First-principles data

brookite (TiO₂) was studied in DFT-r2SCAN, where its mean linear thermal expansion at 300 K equals 6.1 ppm/K, its mean linear thermal expansion from 300 to 1000 K equals 7.5 ppm/K, its fully quasi harmonic thermal expansion at 300 K equals 6.3 ppm/K, its mean Gruneisen parameter at 300 K equals 1.35, its thermal pressure at 300 K equals 3.9 MPa/K and its zero point swelling equals 0.67 % of volume. As measured, it has a linear thermal expansion coefficient of 11 10⁻⁶/K (brookite, polycrystal). As measured, TiO2 (rutile, P42/mnm) has a Grüneisen parameter of 1.657 (298 K, thermal, from Hill average bulk modulus, resonance).
wurtzite GaN [P6₃mc] was studied in DFT-r2SCAN, where its mean linear thermal expansion at 300 K equals 3.9 ppm/K, its mean linear thermal expansion from 300 to 1000 K equals 5.4 ppm/K, its fully quasi harmonic thermal expansion at 300 K equals 4.0 ppm/K, its mean Gruneisen parameter at 300 K equals 0.88, its thermal pressure at 300 K equals 2.2 MPa/K and its zero point swelling equals 0.69 % of volume. In experiments on GaN (P63mc), the linear thermal expansion coefficient is 5.59 10⁻⁶/K (hexagonal).
Bi₂OS₂ [P4/nmm] was studied in r²SCAN+rVV10, where its mean linear thermal expansion at 300 K equals 15.0 ppm/K, its mean linear thermal expansion from 300 to 1000 K equals 15.6 ppm/K, its fully quasi harmonic thermal expansion at 300 K equals 17.0 ppm/K, its mean Gruneisen parameter at 300 K equals 1.70, its thermal pressure at 300 K equals 3.0 MPa/K and its zero point swelling equals 0.51 % of volume.
Within DFT-r2SCAN, BaY2ZnO5 [Pnma] is found to have a mean linear thermal expansion at 300 K of 11.1 ppm/K, a mean linear thermal expansion from 300 to 1000 K of 12.3 ppm/K, a fully quasi harmonic thermal expansion at 300 K of 11.7 ppm/K, a mean Gruneisen parameter at 300 K of 1.78, a thermal pressure at 300 K of 4.5 MPa/K and a zero point swelling of 0.70 % of volume.
ordered Mg₀.₅Zn₀.₅S [P4̄m2] was studied in DFT-r2SCAN, where its mean linear thermal expansion at 300 K equals 6.3 ppm/K, its mean linear thermal expansion from 300 to 1000 K equals 7.3 ppm/K, its fully quasi harmonic thermal expansion at 300 K equals 6.5 ppm/K, its mean Gruneisen parameter at 300 K equals 0.73, its thermal pressure at 300 K equals 1.3 MPa/K and its zero point swelling equals 0.57 % of volume.
Within DFT-r2SCAN, HfNiSi [Pnma] is found to have a mean linear thermal expansion at 300 K of 8.2 ppm/K, a mean linear thermal expansion from 300 to 1000 K of 8.9 ppm/K, a fully quasi harmonic thermal expansion at 300 K of 8.5 ppm/K, a mean Gruneisen parameter at 300 K of 1.72, a thermal pressure at 300 K of 4.4 MPa/K and a zero point swelling of 0.43 % of volume.
Within DFT-r2SCAN, Ta5Ge3 [I4/mcm] is found to have a mean linear thermal expansion at 300 K of 7.6 ppm/K, a mean linear thermal expansion from 300 to 1000 K of 7.9 ppm/K, a fully quasi harmonic thermal expansion at 300 K of 7.9 ppm/K, a mean Gruneisen parameter at 300 K of 1.95, a thermal pressure at 300 K of 4.7 MPa/K and a zero point swelling of 0.26 % of volume.
SrPd₂Si₂ [I4/mmm] was studied in DFT-r2SCAN, where its mean linear thermal expansion at 300 K equals 13.6 ppm/K, its fully quasi harmonic thermal expansion at 300 K equals 14.8 ppm/K, its mean Gruneisen parameter at 300 K equals 1.88, its thermal pressure at 300 K equals 4.0 MPa/K, its zero point swelling equals 0.54 % of volume and its volume at 300 K equals 18.77 Å³/atom.
Within DFT-r2SCAN, monazite LaPO₄ is found to have a mean linear thermal expansion at 300 K of 7.8 ppm/K, a mean linear thermal expansion from 300 to 1000 K of 8.8 ppm/K, a fully quasi harmonic thermal expansion at 300 K of 8.1 ppm/K, a mean Gruneisen parameter at 300 K of 1.18, a thermal pressure at 300 K of 2.6 MPa/K and a zero point swelling of 0.63 % of volume. As measured, LaPO4 (P21/c) has a linear thermal expansion coefficient of 10.5 10⁻⁶/K (monazite).